crystal & space group & functional & remark & total magnetic moment [μB per formula unit] \\
\hline
Ni2P & Fm-3m & GGA-PBEsol & - & 0.00 \\
Na8(O2)(PO4)2 & C2/m & r²SCAN & - & 0.00 \\
NaLi3Bi2 & P-3m1 & optB86b-vdW & - & 0.00 \\
CoAs2O4 & P4_2/mbc & r²SCAN+U & - & 0.00 \\
Cr2Mo2Te5 & P6_3/mmc & r²SCAN+rVV10 & the magnetic order is undecided & 6.24 \\
RbK3SnO3 & P1 & r²SCAN & - & 0.00 \\
Sr2Te7O16 & C2 & HSE & - & 0.00 \\
Nb4SnB4S & P-6m2 & GGA-PBE & - & 0.00 \\
Y2MgO2Se2 & R-3m & r²SCAN+rVV10 & - & 0.00 \\
MnSb2 & I4/mcm & LDA (VWN) & other calculations of this phase find no net moment & 3.0 \\
Cu2Mg11O13 & C2/m & r²SCAN & - & 0.00 \\
VO2 & Fm-3m & TPSS & another spin order may be lower & 1.00 \\